Computed values

formula & space group & case & functional & remark & result \\
\hline
CdBeTe2 & Pmn21 & holes & r2SCAN+SOC & - & highest power factor over relaxation time (with a coefficient of at least 100 microvolt per K, 300 K) 5.0 ×10¹⁰ W/(m K² s) \\
rhombohedral HfTiN2 & #166 & - & r2SCAN meta-GGA & - & bulk modulus 274 GPa \\
rhombohedral Si2BP & #160 & - & r2SCAN meta-GGA & - & volume 16 Å³/atom \\
NaCu2PSe4 & I-42m & - & vdW-DF-cx & - & lowest optical phonon at the zone centre (negative if imaginary) -26.31 cm⁻¹ \\
monoclinic Fr6Co2O5 & #8 & - & HSE06 hybrid DFT & - & calculated least direct gap 2.08 eV; calculated band gap with spin-orbit coupling 2.10 eV \\
triclinic V2Ga3 & #2 & - & PET-MAD-S 1.6 (machine-learned potential) & - & lowest optical phonon at the zone centre (negative if imaginary) 128.3 cm⁻¹ \\
triclinic Cs2Hg3Sn2S8 & #2 & electron carriers & HSE06+SOC & - & highest power factor over relaxation time (300 K) 2.4 ×10¹⁰ W/(m K² s); highest power factor over relaxation time (600 K) 6.7 ×10¹⁰ W/(m K² s); highest power factor over relaxation time (900 K) 12 ×10¹⁰ W/(m K² s) \\
tetragonal BaAg2Si2 & #139 & (110) biaxial strain, ε = -1% & r2SCAN meta-GGA & - & lowest optical phonon at the zone centre (negative if imaginary) 65.20 cm⁻¹ \\
tetragonal Li2MgCdAs2 & #115 & - & DFT-LDA & doubtful: it includes the strain energy of another functional's geometry & formation energy -0.6 eV/atom \\
Fm-3m RbCl(100) on P63/mmc MoSe2(0001) & - & - & r2SCAN+rVV10 with HSE06 band edges & - & valence offset (film less substrate) -1.93 eV; conduction offset (film less substrate) 2.96 eV \\
Cr2Ga0.75Al0.25C & #194 & random solid solution & r2SCAN meta-GGA & - & volume 12 Å³/atom \\
triclinic RbCuAuBr6 & #1 & - & HSE06 hybrid DFT & - & sizes of the largest moments within atomic spheres (Cu) 0.55 μB \\
cubic Ga4As3P & #215 & hole transport & r2SCAN+SOC & - & Seebeck coefficient at 900 K (doping 1e+18 per cm³) 634 μV/K; Seebeck coefficient at 900 K (doping 1e+19 per cm³) 438 μV/K; Seebeck coefficient at 900 K (doping 1e+20 per cm³) 252 μV/K; Seebeck coefficient at 900 K (doping 1e+21 per cm³) 108 μV/K \\
rhombohedral Cu2Fe3PdO8 & #166 & - & r2SCAN meta-GGA & - & mean spins with what they induce (Fe) 4.65 μB \\
PdTe2 contact to PdS2 monolayer & - & - & r2SCAN+rVV10 & - & unrelaxed work of separation 0.307 J/m²; spacing 3.12 Å; work function of the contact 4.80 eV; change of vacuum level on adding the sheet -0.0692 eV \\
tetragonal Mg6AlSn & #123 & - & r2SCAN meta-GGA & - & bulk modulus 48 GPa \\
tetragonal ScRuIr2B & #123 & - & r2SCAN meta-GGA & - & reflectance (450 nm) 54 %; reflectance (550 nm) 48 %; reflectance (633 nm) 45 %; reflectance (650 nm) 44 % \\
TiSn3S7Se & R3m & - & LAK & doubtful & hole mass (harmonic mean over directions) 0.979 m_e \\
rhombohedral Zn3GaB6PO12 & #160 & hole transport & HSE06+SOC & - & Seebeck coefficient at 300 K (doping 1e+18 per cm³) 785 μV/K; Seebeck coefficient at 300 K (doping 1e+19 per cm³) 587 μV/K; Seebeck coefficient at 300 K (doping 1e+20 per cm³) 388 μV/K; Seebeck coefficient at 300 K (doping 1e+21 per cm³) 187 μV/K \\
monoclinic Pt4CuAl3 & #10 & - & vdW-DF-cx & - & density of states within about 0.2 eV of the Fermi level 0.319 states/eV per atom \\
rhombohedral NaSr3IrO6 & #167 & - & r2SCAN meta-GGA & - & bulk over shear modulus 1.84; longitudinal sound speed 5.41 km/s; transverse sound speed 3.03 km/s; mean sound speed 3.38 km/s; Debye temperature 417 K; minimum lattice thermal conductivity 1.1 W/(m K) \\
monoclinic Pb4Zr3TiO12 & #6 & - & HSE06 hybrid DFT & - & electronic permittivity 5.27; refractive index 2.29; birefringence 0.062; reflectance below the gap 0.154; electronic polarisability 39.8 Å³ per formula unit \\
tetragonal ScNpMoO6 & #102 & - & r2SCAN meta-GGA & - & formation energy -3.0 eV/atom \\
pyrite-type PtSb2 & Pa-3 & holes & HSE06+SOC & - & highest power factor over relaxation time (300 K) 34 ×10¹⁰ W/(m K² s); highest power factor over relaxation time (600 K) 83 ×10¹⁰ W/(m K² s); highest power factor over relaxation time (900 K) 110 ×10¹⁰ W/(m K² s) \\